Q: What does r2SCAN + spin-orbit coupling give for electrons in Ca2ZrTiGe2O10 [P-1]?
A: The Seebeck coefficient S at T = 900 K and doping concentration 1e+18 cm⁻³ is -781 uV/K, the Seebeck coefficient S at T = 900 K and doping concentration 1e+19 cm⁻³ is -582 uV/K, the Seebeck coefficient S at T = 900 K and doping concentration 1e+20 cm⁻³ is -384 uV/K and the Seebeck coefficient S at T = 900 K and doping concentration 1e+21 cm⁻³ is -182 uV/K.

Task: estimate the r2SCAN + spin-orbit coupling result for electrons in trigonal GaGeAsSe [P3m1, trigonal] (remark: The undoped crystal's own electrons and holes change the coefficient by 10 μV/K or more up to 10¹⁸ per cm³ at 900 K, and the second set's often at heavier doping and lower temperature too. Those values hang on the gap, and on giving electrons and holes the same relaxation time. r2SCAN usually makes a gap too narrow. HSE06 gives these bands a gap of 1.10 eV).
Answer: Seebeck coefficient S at T = 900 K and doping concentration 1e+18 cm⁻³ -400 uV/K, Seebeck coefficient S at T = 900 K and doping concentration 1e+19 cm⁻³ -465 uV/K, Seebeck coefficient S at T = 900 K and doping concentration 1e+20 cm⁻³ -280 uV/K and Seebeck coefficient S at T = 900 K and doping concentration 1e+21 cm⁻³ -120 uV/K

Task: estimate the r2SCAN + spin-orbit coupling result for electrons in β-gallium oxide hydroxide.
Answer: Seebeck coefficient S at T = 900 K and doping concentration 1e+18 cm⁻³ -488 uV/K, Seebeck coefficient S at T = 900 K and doping concentration 1e+19 cm⁻³ -293 uV/K and Seebeck coefficient S at T = 900 K and doping concentration 1e+20 cm⁻³ -121 uV/K

Q: What does HSE06 + spin-orbit coupling give for holes in SrO3 [Aea2]?
A: The Seebeck coefficient S at T = 900 K and doping concentration 1e+18 cm⁻³ is 737 uV/K, the Seebeck coefficient S at T = 900 K and doping concentration 1e+19 cm⁻³ is 539 uV/K, the Seebeck coefficient S at T = 900 K and doping concentration 1e+20 cm⁻³ is 342 uV/K and the Seebeck coefficient S at T = 900 K and doping concentration 1e+21 cm⁻³ is 160 uV/K.

Q: What does r2SCAN + spin-orbit coupling give for electrons in Ca3AsCl3 [Pm-3m]?
A: The Seebeck coefficient S at T = 900 K and doping concentration 1e+18 cm⁻³ is -681 uV/K, the Seebeck coefficient S at T = 900 K and doping concentration 1e+19 cm⁻³ is -483 uV/K, the Seebeck coefficient S at T = 900 K and doping concentration 1e+20 cm⁻³ is -288 uV/K and the Seebeck coefficient S at T = 900 K and doping concentration 1e+21 cm⁻³ is -118 uV/K.

Q: What does r2SCAN + spin-orbit coupling give for holes in KPrPdO3 [C2/m] (remark: The undoped crystal's own electrons and holes change the coefficient by 10 μV/K or more up to 10¹⁸ per cm³ at 600 K and up to 10²⁰ at 900 K, and the second set's often at heavier doping and lower temperature too. Those values, of which some even have their sign reversed, hang on the gap, and on giving electrons and holes the same relaxation time. r2SCAN usually makes a gap too narrow. In the DFT code and without spin-orbit coupling, HSE06 gives these bands a gap of 2.33 eV)?
A: The Seebeck coefficient S at T = 900 K and doping concentration 1e+18 cm⁻³ is -361 uV/K, the Seebeck coefficient S at T = 900 K and doping concentration 1e+19 cm⁻³ is -21 uV/K, the Seebeck coefficient S at T = 900 K and doping concentration 1e+20 cm⁻³ is 408 uV/K and the Seebeck coefficient S at T = 900 K and doping concentration 1e+21 cm⁻³ is 224 uV/K.

Task: estimate the r2SCAN + spin-orbit coupling result for electrons in tetragonal In₂GeSe [I4̄2d, tetragonal] (remark: The undoped crystal's own electrons and holes change the coefficient by 10 μV/K or more up to 10¹⁸ per cm³ at 600 K and up to 10¹⁸ at 900 K, and the second set's often at heavier doping and lower temperature too. Those values hang on the gap, and on giving electrons and holes the same relaxation time. r2SCAN usually makes a gap too narrow. HSE06 gives these bands a gap of 0.43 eV).
Answer: Seebeck coefficient S at T = 900 K and doping concentration 1e+18 cm⁻³ -94 uV/K and Seebeck coefficient S at T = 900 K and doping concentration 1e+19 cm⁻³ -94 uV/K

Q: What does r2SCAN + spin-orbit coupling give for holes in monoclinic NaGaCr₂O₈ [C2/m, monoclinic]?
A: The Seebeck coefficient S at T = 900 K and doping concentration 1e+18 cm⁻³ is 791 uV/K, the Seebeck coefficient S at T = 900 K and doping concentration 1e+19 cm⁻³ is 592 uV/K, the Seebeck coefficient S at T = 900 K and doping concentration 1e+20 cm⁻³ is 394 uV/K and the Seebeck coefficient S at T = 900 K and doping concentration 1e+21 cm⁻³ is 196 uV/K.

Q: What does r2SCAN + spin-orbit coupling give for electrons in tetragonal MgZn₃S₄ [I4̄2m, tetragonal]?
A: The Seebeck coefficient S at T = 900 K and doping concentration 1e+18 cm⁻³ is -446 uV/K, the Seebeck coefficient S at T = 900 K and doping concentration 1e+19 cm⁻³ is -253 uV/K and the Seebeck coefficient S at T = 900 K and doping concentration 1e+20 cm⁻³ is -97 uV/K.

Task: estimate the r2SCAN + spin-orbit coupling result for holes in monoclinic C₈H₈BF₂LiN₂O₄ [P2₁/m, monoclinic] (remark: The holes are so heavy that they may hop rather than move in bands, which the calculation assumes).
Answer: Seebeck coefficient S at T = 900 K and doping concentration 1e+18 cm⁻³ 775 uV/K, Seebeck coefficient S at T = 900 K and doping concentration 1e+19 cm⁻³ 577 uV/K, Seebeck coefficient S at T = 900 K and doping concentration 1e+20 cm⁻³ 378 uV/K and Seebeck coefficient S at T = 900 K and doping concentration 1e+21 cm⁻³ 169 uV/K

Q: What does r2SCAN + spin-orbit coupling give for electrons in monoclinic AgScF₄ [P2₁/c, monoclinic]?
A: The Seebeck coefficient S at T = 900 K and doping concentration 1e+18 cm⁻³ is -580 uV/K, the Seebeck coefficient S at T = 900 K and doping concentration 1e+19 cm⁻³ is -383 uV/K, the Seebeck coefficient S at T = 900 K and doping concentration 1e+20 cm⁻³ is -195 uV/K and the Seebeck coefficient S at T = 900 K and doping concentration 1e+21 cm⁻³ is -61 uV/K.

Q: What does r2SCAN + spin-orbit coupling give for holes in hexagonal Ti₂Sn [P6₃/mmc, hexagonal] (remark: The undoped crystal's own electrons and holes change the coefficient by 10 μV/K or more up to 10²¹ per cm³ at 300 K, up to 10²¹ at 600 K and up to 10²¹ at 900 K, and the second set's often at heavier doping and lower temperature too. Those values hang on the overlap, and on giving electrons and holes the same relaxation time. HSE06 gives these bands no gap)?
A: The Seebeck coefficient S at T = 900 K and doping concentration 1e+18 cm⁻³ is 8 uV/K, the Seebeck coefficient S at T = 900 K and doping concentration 1e+19 cm⁻³ is 8 uV/K, the Seebeck coefficient S at T = 900 K and doping concentration 1e+20 cm⁻³ is 11 uV/K and the Seebeck coefficient S at T = 900 K and doping concentration 1e+21 cm⁻³ is 34 uV/K.

Task: estimate the HSE06 + spin-orbit coupling result for electrons in argyrodite Li₆O(PO₄)Cl.
Answer: Seebeck coefficient S at T = 900 K and doping concentration 1e+18 cm⁻³ -566 uV/K, Seebeck coefficient S at T = 900 K and doping concentration 1e+19 cm⁻³ -369 uV/K and Seebeck coefficient S at T = 900 K and doping concentration 1e+20 cm⁻³ -182 uV/K

Q: What does r2SCAN + spin-orbit coupling give for holes in YAG (yttrium aluminum garnet) [Ia3̄d, cubic]?
A: The Seebeck coefficient S at T = 900 K and doping concentration 1e+18 cm⁻³ is 829 uV/K, the Seebeck coefficient S at T = 900 K and doping concentration 1e+19 cm⁻³ is 631 uV/K, the Seebeck coefficient S at T = 900 K and doping concentration 1e+20 cm⁻³ is 433 uV/K and the Seebeck coefficient S at T = 900 K and doping concentration 1e+21 cm⁻³ is 238 uV/K.

Q: What does r2SCAN + spin-orbit coupling give for electrons in monoclinic Li₅TaO₅ [C2/c, monoclinic]?
A: The Seebeck coefficient S at T = 900 K and doping concentration 1e+18 cm⁻³ is -606 uV/K, the Seebeck coefficient S at T = 900 K and doping concentration 1e+19 cm⁻³ is -408 uV/K, the Seebeck coefficient S at T = 900 K and doping concentration 1e+20 cm⁻³ is -218 uV/K and the Seebeck coefficient S at T = 900 K and doping concentration 1e+21 cm⁻³ is -74 uV/K.

Q: What does r2SCAN + spin-orbit coupling give for electrons in half-Heusler DyNiBi (remark: The undoped crystal's own electrons and holes change the coefficient by 10 μV/K or more up to 10¹⁸ per cm³ at 300 K, up to 10¹⁹ at 600 K and up to 10²⁰ at 900 K, and the second set's often at heavier doping and lower temperature too. Those values hang on the gap, and on giving electrons and holes the same relaxation time. In the DFT code and without spin-orbit coupling, HSE06 gives these bands a gap of 0.31 eV)?
A: The Seebeck coefficient S at T = 900 K and doping concentration 1e+18 cm⁻³ is -21 uV/K, the Seebeck coefficient S at T = 900 K and doping concentration 1e+19 cm⁻³ is -56 uV/K, the Seebeck coefficient S at T = 900 K and doping concentration 1e+20 cm⁻³ is -242 uV/K and the Seebeck coefficient S at T = 900 K and doping concentration 1e+21 cm⁻³ is -144 uV/K.

Task: estimate the HSE06 + spin-orbit coupling result for holes in triclinic TeSe₃O [P1, triclinic].
Answer: Seebeck coefficient S at T = 900 K and doping concentration 1e+18 cm⁻³ 743 uV/K, Seebeck coefficient S at T = 900 K and doping concentration 1e+19 cm⁻³ 545 uV/K, Seebeck coefficient S at T = 900 K and doping concentration 1e+20 cm⁻³ 347 uV/K and Seebeck coefficient S at T = 900 K and doping concentration 1e+21 cm⁻³ 152 uV/K

Q: What does HSE06 + spin-orbit coupling give for electrons in BiAsS3 [Pnma]?
A: The Seebeck coefficient S at T = 900 K and doping concentration 1e+18 cm⁻³ is -613 uV/K, the Seebeck coefficient S at T = 900 K and doping concentration 1e+19 cm⁻³ is -419 uV/K, the Seebeck coefficient S at T = 900 K and doping concentration 1e+20 cm⁻³ is -228 uV/K and the Seebeck coefficient S at T = 900 K and doping concentration 1e+21 cm⁻³ is -80 uV/K.

Q: What does HSE06 + spin-orbit coupling give for electrons in tetragonal LaYCu₂O₂S₂ [P4mm, tetragonal]?
A: The Seebeck coefficient S at T = 900 K and doping concentration 1e+18 cm⁻³ is -544 uV/K and the Seebeck coefficient S at T = 900 K and doping concentration 1e+19 cm⁻³ is -348 uV/K.

Q: What does HSE06 + spin-orbit coupling give for electrons in tetragonal BaPdTe [I4₁md, tetragonal]?
A: The Seebeck coefficient S at T = 900 K and doping concentration 1e+18 cm⁻³ is -342 uV/K, the Seebeck coefficient S at T = 900 K and doping concentration 1e+19 cm⁻³ is -584 uV/K, the Seebeck coefficient S at T = 900 K and doping concentration 1e+20 cm⁻³ is -394 uV/K and the Seebeck coefficient S at T = 900 K and doping concentration 1e+21 cm⁻³ is -196 uV/K.

Q: What does r2SCAN + spin-orbit coupling give for holes in orthorhombic Ag₂GeS₃ [Imm2, orthorhombic] (remark: The undoped crystal's own electrons and holes change the coefficient by 10 μV/K or more up to 10¹⁹ per cm³ at 300 K, up to 10²⁰ at 600 K and up to 10²⁰ at 900 K, and the second set's often at heavier doping and lower temperature too. Those values, of which some even have their sign reversed, hang on the gap, and on giving electrons and holes the same relaxation time. r2SCAN usually makes a gap too narrow. HSE06 gives these bands a gap of 0.80 eV)?
A: The Seebeck coefficient S at T = 900 K and doping concentration 1e+18 cm⁻³ is -108 uV/K, the Seebeck coefficient S at T = 900 K and doping concentration 1e+19 cm⁻³ is -74 uV/K, the Seebeck coefficient S at T = 900 K and doping concentration 1e+20 cm⁻³ is 177 uV/K and the Seebeck coefficient S at T = 900 K and doping concentration 1e+21 cm⁻³ is 97 uV/K.

Task: estimate the r2SCAN + spin-orbit coupling result for electrons in tetragonal Cs₂PdI₂Br₄ [I4/mmm, tetragonal] (remark: The undoped crystal's own electrons and holes change the coefficient by 10 μV/K or more up to 10¹⁸ per cm³ at 600 K and up to 10¹⁹ at 900 K, and the second set's often at heavier doping and lower temperature too. Those values hang on the gap, and on giving electrons and holes the same relaxation time. r2SCAN usually makes a gap too narrow. HSE06 gives these bands a gap of 1.02 eV).
Answer: Seebeck coefficient S at T = 900 K and doping concentration 1e+18 cm⁻³ -318 uV/K, Seebeck coefficient S at T = 900 K and doping concentration 1e+19 cm⁻³ -337 uV/K, Seebeck coefficient S at T = 900 K and doping concentration 1e+20 cm⁻³ -225 uV/K and Seebeck coefficient S at T = 900 K and doping concentration 1e+21 cm⁻³ -57 uV/K

Task: estimate the r2SCAN + spin-orbit coupling result for electrons in tetragonal Pr₂BiN [P4/nmm, tetragonal] (remark: The undoped crystal's own electrons and holes change the coefficient by 10 μV/K or more up to 10²⁰ per cm³ at 300 K, up to 10²⁰ at 600 K and up to 10²¹ at 900 K, and the second set's often at heavier doping and lower temperature too. Those values, of which some even have their sign reversed, hang on the overlap, and on giving electrons and holes the same relaxation time. r2SCAN can close a real gap. In the DFT code and without spin-orbit coupling, HSE06 gives these bands no gap).
Answer: Seebeck coefficient S at T = 900 K and doping concentration 1e+18 cm⁻³ -6 uV/K, Seebeck coefficient S at T = 900 K and doping concentration 1e+19 cm⁻³ -7 uV/K, Seebeck coefficient S at T = 900 K and doping concentration 1e+20 cm⁻³ -18 uV/K and Seebeck coefficient S at T = 900 K and doping concentration 1e+21 cm⁻³ -72 uV/K

Q: What does r2SCAN + spin-orbit coupling give for electrons in cubic ZnBe₃Te₄ [P4̄3m, cubic]?
A: The Seebeck coefficient S at T = 900 K and doping concentration 1e+18 cm⁻³ is -643 uV/K, the Seebeck coefficient S at T = 900 K and doping concentration 1e+19 cm⁻³ is -448 uV/K, the Seebeck coefficient S at T = 900 K and doping concentration 1e+20 cm⁻³ is -273 uV/K and the Seebeck coefficient S at T = 900 K and doping concentration 1e+21 cm⁻³ is -125 uV/K.